Calculated properties

VSbS3 in Pnma was studied in r²SCAN+rVV10, where its Curie temp. equals 189 K, its magnetic ordering temperature in the mean-field approximation equals 1060 K, its paramagnetic Curie–Weiss temperature equals 1060 K, its width of the magnon spectrum equals 467 meV, its magnon stiffness equals 119 meV Å² and its exchange stiffness A equals 0.93 pJ/m.
Within r2SCAN, silver bismuth fluoride (Ag4BiF10) in I4/m, no. 87 is found to have a Curie temp. of 127 K, a magnetic ordering temperature in the mean-field approximation of 184 K, a paramagnetic Curie–Weiss temperature of 184 K and a width of the magnon spectrum of 199 meV.
cesium tungsten oxide (CsW2O6) in I41/amd, no. 141 was studied in r2SCAN, where its Curie temp. equals 228 K, its magnetic ordering temperature in the mean-field approximation equals 335 K, its paramagnetic Curie–Weiss temperature equals 335 K and its width of the magnon spectrum equals 499 meV.
Within r2SCAN, barium iridium fluoride (BaIrF6) in R-3, no. 148 is found to have a Curie temp. of 0.55 K, a magnetic ordering temperature in the mean-field approximation of 0.77 K, a paramagnetic Curie–Weiss temperature of 0.77 K, a width of the magnon spectrum of 0.90 meV, a magnon stiffness of 1.7 meV Å² and an exchange stiffness A of 0.01 pJ/m.
zinc manganese fluoride (ZnMnF6) in R-3, no. 148 was studied in r²SCAN+U, where its Curie temp. equals 5.7 K, its magnetic ordering temperature in the mean-field approximation equals 7.4 K, its paramagnetic Curie–Weiss temperature equals 7.4 K, its width of the magnon spectrum equals 1.9 meV, its magnon stiffness equals 4.9 meV Å² and its exchange stiffness A equals 0.06 pJ/m. Experiment gives it a Curie temperature of 9.5 K and a Curie-Weiss temperature of 6 K (LiSbF6 type).
Within r2SCAN, ClFe24K6LiS26 in Pmm2, no. 25 is found to have a Curie temp. of 439 K, a magnetic ordering temperature in the mean-field approximation of 1400 K and a paramagnetic Curie–Weiss temperature of -122 K.
Within r²SCAN+U, copper zinc vanadium oxide (Cu3ZnV4O14) in P1, no. 1 is found to have a Curie temp. of 5.2 K, a magnetic ordering temperature in the mean-field approximation of 18 K, a paramagnetic Curie–Weiss temperature of -17 K and a width of the magnon spectrum of 13 meV.
Within r2SCAN, potassium lithium gallium fluoride (K3Li2GaF9) in P-3m1, no. 164 is found to have a Curie temp. of 145 K, a magnetic ordering temperature in the mean-field approximation of 364 K, a paramagnetic Curie–Weiss temperature of 364 K and a width of the magnon spectrum of 972 meV.
Within r²SCAN+U, Cr3O8Te in P63mc, no. 186 is found to have a Curie temp. of 51 K, a magnetic ordering temperature in the mean-field approximation of 590 K, a paramagnetic Curie–Weiss temperature of 590 K, a width of the magnon spectrum of 182 meV, a magnon stiffness of 23 meV Å² and an exchange stiffness A of 0.55 pJ/m.
Within r2SCAN, manganese iron nitride (Mn3FeN4) in I-42m, no. 121 is found to have a Curie temp. of 1100 K, a magnetic ordering temperature in the mean-field approximation of 1600 K, a paramagnetic Curie–Weiss temperature of -1420 K and a width of the magnon spectrum of 426 meV.
Eu3Pt7B2 in R-3m was studied in r²SCAN+U, where its Curie temp. equals 77 K, its magnetic ordering temperature in the mean-field approximation equals 99 K, its paramagnetic Curie–Weiss temperature equals 99 K and its width of the magnon spectrum equals 13 meV.
Within r2SCAN, C15b Laves phase CaMgNi4 is found to have a Curie temp. of 192 K, a magnetic ordering temperature in the mean-field approximation of 231 K, a paramagnetic Curie–Weiss temperature of 231 K and a width of the magnon spectrum of 507 meV.